Computed values

MgSnCSe (C2, #5) | PBEsol | volume: 20.7 Å³/atom
RbNpCl$_4$ (C2/c, #15) | r2SCAN+rVV10 shifted to the HSE06 gap | onset of direct absorption at 10 per μm: 1.56 eV | efficiency of an ideal solar cell 0.5 μm thick by direct absorption: 26.9 %
Nb$_2$TiMoC$_4$ (I$\bar{4}$m2, #119), point defect $\mathrm{Fe_{Mo}}$, 1 in 4 | OFR2 | density of states within about 0.4 eV of the Fermi level: 0.437 states/eV per atom | spin polarisation near the Fermi level: -2.28 % | net spin moment of the cell: 3.857 μB | largest spin moment on one atom: 2.964 μB
amorphous La52Hf48 oxide | r2SCAN+rVV10 (remark: a learned potential made the glass) | harmonic heat capacity (500 K): 0.338 J/(g K) | harmonic heat capacity (600 K): 0.346 J/(g K)
NbVW$_{14}$ (Cmmm, #65) | r2SCAN | states at the Fermi level: 0.37 per eV per atom
FeAs4 (C2/m), holes | HSE06 with spin–orbit coupling | highest power factor over relaxation time (300 K): 5.8 ×10¹⁰ W/(m K² s) | highest power factor over relaxation time (600 K): 18 ×10¹⁰ W/(m K² s)
Ga4SeS3 (C2/m), sheet, 2 layers | rVV10 | surface electron affinity: 4.46 eV
Al4B6O15 (R3), Ni on Al's site, site 3a at 0 0 0, in the growth that favours it most | r2SCAN with HSE06 band edges | formation energy with Fermi level at valence band top (charge -1): 3.51 eV | formation energy with Fermi level at valence band top (charge -2): 10.78 eV | formation energy with Fermi level at valence band top (charge -3): 18.75 eV
KLiHgSe$_2$ (C2/m, #12) | r2SCAN+rVV10 shifted to the HSE06 gap | refractive index at 589 nm (at 36° from c): 2.37 | refractive index at 589 nm (at 45° from a): 2.87 | refractive index at 589 nm (along b): 2.91
CsAlO$_2$ (Fd$\bar{3}$m, #227) | r2SCAN | electron Frohlich coupling: 2.90 | electron polaron binding: 112 meV | electron polaron mass: 0.64 m_e | hole Frohlich coupling: 7.35 | mean longitudinal polar phonon: 37 meV
Rh2Ir3 (I4/mmm) | r2SCAN | unscreened plasma energy of free electrons: 9.40 eV | least unscreened plasma energy over polarisations: 8.82 eV | plasmonic quality −ε1/ε2 at 633 nm: 0.72 | sunlight absorbed by an opaque piece: 19 % | daylight through a 10 nm film: 8 % | width of hyperbolic range: 0.00 eV
WP$_2$/GaN(0001) Schottky junction | r2SCAN | interface energy: 1.86 J/m²
MgScCu4 (F-43m), -1% uniaxial strain along [111] | SevenNet-l3i5 (machine-learned potential) | lowest optical phonon at the zone centre (negative if imaginary): 90.25 cm⁻¹
BaAgSF (P4/nmm) | r2SCAN | field gradient Vzz (Ag): -0.173 ×10²¹ V/m² | field gradient's asymmetry (Ag): 0.00 | field gradient Vzz (Ba): 1.79 ×10²¹ V/m² | field gradient's asymmetry (Ba): 0.00 | quadrupole coupling size (Ba): 10.2 MHz | highest NQR line (Ba): 5.12 MHz
Nb$_5$Ge$_3$(110) (I4/mcm)/Bi(01$\bar{1}$2) (R$\bar{3}$m) | r2SCAN+rVV10 | work of separation: 2.10 J/m² | shortest distance across: 2.88 Å | contact potential: -0.131 eV
RbAg$_2$FeV$_2$O$_8$ (P$\bar{3}$, #147) | r2SCAN with spin–orbit coupling | magnetic anisotropy constant: -0.21 MJ/m³ | magnetic anisotropy energy: -0.25 meV per magnetic atom
Co$_2$FeGeO$_6$ (R3, #146) | r2SCAN+U | vibrational free energy (50 K): 75 meV/atom | vibrational free energy (100 K): 74 meV/atom | vibrational free energy (200 K): 68 meV/atom | vibrational free energy (298 K): 56 meV/atom | vibrational free energy (600 K): -17 meV/atom | vibrational free energy (1000 K): -167 meV/atom
Fe$_2$TeS$_3$ (Pm, #6) | r2SCAN (remark: metallic, and in good metals electrons carry most of the heat) | bulk over shear modulus: 1.66 | longitudinal sound speed: 4.66 km/s | transverse sound speed: 2.69 km/s | mean sound speed: 2.99 km/s | Debye temperature: 333 K | minimum lattice thermal conductivity: 0.78 W/(m K)
Ga3O3N (R-3m) | r2SCAN | net moment: 0.00 μB/atom
MgZr$_3$Al (Cmcm, #63) | r2SCAN | shear modulus: 31.6 GPa | Young's modulus: 84.3 GPa | Poisson ratio: 0.33 | density: 5.03 g/cm³ | hydrostatic bulk modulus: 84.4 GPa | universal anisotropy index: 7.2
La$_5$Pt$_2$O$_{12}$ (C2/m, #12) | r2SCAN | resistivity times mean free path along worst axis: 653 ×10⁻¹⁶ Ω m² | spin polarisation of current: -99 %
C$_{16}$H$_{24}$MnN$_6$O$_{10}$S$_4$ (P$\bar{1}$, #2) | r2SCAN+rVV10 shifted to the HSE06 gap | refractive index at long wavelengths: 1.79 | electronic permittivity: 3.19 | refractive index at 589 nm: 1.84 | birefringence at long wavelengths: 0.441 | birefringence at 589 nm: 0.523 | Abbe number: 19
Nb2Rh9Pd (P4/mmm) | r2SCAN | states at the Fermi level: 0.77 per eV per atom
HfZrO$_4$ (Pc, #7), $\mathrm{Ga_{Hf}}$–$\mathrm{Al_{Hf}}$, an ordered alloy | HSE06 | net spin moment (charge -2): 0 μB